r²SCAN+U+rVV10 run on Cl6LiTi2 (P-1) finished: unit cell volume (9 atoms) = 196.5 Å³
r2SCAN meta-GGA run on N2TiZr (P4/mmm) finished: volume of the unit cell = 43.68 Å³, number of formula units Z = 1
PET-MAD-S 1.6 (machine-learned potential) run on ScAuGa (P63mc) finished: unit cell volume (Z = 2) = 110.8 Å³
r²SCAN+rVV10 run on ReS10Ta4 (Cm) finished: unit cell volume = 571.5 Å³, number of formula units Z = 2
r²SCANh run on Li2MgS2 (P3m1) finished: conventional cell volume = 88.25 Å³, number of atoms in the cell = 5
r²SCAN+rVV10 run on Cs3Mo2RbS8 (P-3m1) finished: unit cell volume = 478.4 Å³, number of formula units Z = 1
rev-vdW-DF2 run on Bi2Se3 (P-3m1) finished: volume of the conventional unit cell (5 atoms) = 152.8 Å³
DFT (PBE) run on S2TeZn3 (P3m1) finished: unit cell volume (6 atoms) = 138.7 Å³
r2SCAN meta-GGA run on CsF7PbZr (C2/m) finished: volume of the conventional unit cell (Z = 4) = 748.8 Å³
PET-MAD-S 1.6 (machine-learned potential) run on Al3AsInSb3 (Pmm2) finished: conventional cell volume = 232.0 Å³, number of formula units Z = 1, volume per atom = 29.00 Å³
r²SCAN+U run on Ca4FeO5 (C2/m) finished: volume of the unit cell = 260.6 Å³, number of atoms in the cell = 20, volume per atom = 13.03 Å³
DFT-LDA run on Al5AsNb3 (C2) finished: unit-cell volume = 287.8 Å³, number of atoms in the cell = 18, volume per atom = 15.99 Å³
DFT-LDA run on GeSiO4 (P21) finished: volume of the unit cell = 163.3 Å³, number of formula units Z = 2
r²SCAN+rVV10 run on As4Li6NiW (I222) finished: unit cell volume (24 atoms) = 406.8 Å³
PET-OMat-S (machine-learned potential) run on AlO3Y (Pmc21) finished: cell volume = 112.7 Å³, number of formula units Z = 2, volume per atom = 11.27 Å³
r2SCAN meta-GGA run on Co3Hf2Sc (P4/mmm) finished: unit cell volume (6 atoms) = 94.86 Å³
DFT-LDA run on BiScSeTe2 (R-3m) finished: unit cell volume (hexagonal axes) = 865.9 Å³, number of atoms in the cell = 30, volume per atom = 28.86 Å³
r2SCAN meta-GGA run on AlLi2 (Cmcm) finished: volume of the conventional unit cell (Z = 4) = 201.9 Å³
rev-vdW-DF2 run on Cl6OSTi (P-1) finished: unit cell volume (Z = 2) = 436.2 Å³, volume per atom = 24.23 Å³
r²SCAN+D3(BJ)-ATM+SOC run on BaFInSi (P4/nmm) finished: volume of the conventional unit cell = 188.6 Å³, number of atoms in the cell = 8, volume per atom = 23.57 Å³
DFT (PBEsol) run on B2 AlRu finished: unit cell volume (2 atoms) = 26.45 Å³
DFT (PBEsol) run on GaGe2Ni2 (Pmmn) finished: unit cell volume (10 atoms) = 138.6 Å³
r2SCAN meta-GGA run on B4LuTa (Immm) finished: cell volume V = 118.0 Å³, number of formula units Z = 2
r²SCAN+U run on Cs2GaNiO4 (I-4) finished: cell volume = 283.7 Å³, number of formula units Z = 2